Simulation summary

With PBEsol+D3(BJ), we obtain for CdHgSSe in P3m1 a conventional cell volume (12 atoms) of 311.8 Å³.

Calculations on Zr$_{3}$GeO$_{8}$ in P2/m, monoclinic with rigid-ion Morse (force field) yield a unit-cell volume of 143.2 Å³ and a number of atoms in the cell of 12.

With PET-OMat-S (machine-learned potential), we obtain for La2ZnNiSb2 in P-6m2 a unit cell volume (6 atoms) of 149.5 Å³.

Calculations on CoAuCuIn in P4$_{2}$/mmc, tetragonal with r²SCAN (remark: not the ground state; doubtful) yield a unit cell volume of 117.8 Å³ and a number of atoms in the cell of 8.

With MACE-MPA-0 (machine-learned potential), we obtain for La$_{3}$Ti$_{2}$RuO$_{9}$ in P4/mmm, tetragonal a cell volume of 187.9 Å³, a number of formula units Z of 1 and a volume per atom of 12.53 Å³.

With DFT-LDA, we obtain for Sn$_{2}$STe in Pm, monoclinic a cell volume V of 113.2 Å³ and a number of formula units Z of 1.

With HSEsol, we obtain for MgHgTe$_{2}$ in R3m, rhombohedral a conventional cell volume (hexagonal axes) of 401.8 Å³ and a number of atoms in the cell of 12.

Calculations on CoSi$_{26}$C$_{27}$ in F$\bar{4}$3m, cubic with r²SCAN yield a volume of the conventional unit cell (Z = 4) of 2242 Å³.

With r²SCAN, we obtain for LiTiIr$_{2}$ in Cmcm, orthorhombic a unit cell volume of 214.9 Å³, a number of atoms in the cell of 16 and a volume per atom of 13.43 Å³.

With GGA-PBEsol, we obtain for HgP4 in P21/c a unit-cell volume (10 atoms) of 208.3 Å³ and a volume per atom of 20.83 Å³.

Calculations on NaCrSe$_{2}$ in R$\bar{3}$m, rhombohedral with OFR2 yield a cell volume (hexagonal axes, Z = 3) of 239.8 Å³.

With r²SCAN, we obtain for MgY$_{2}$HfO$_{6}$ in R$\bar{3}$, rhombohedral a cell volume V (hexagonal axes) of 372.1 Å³ and a number of formula units Z of 3.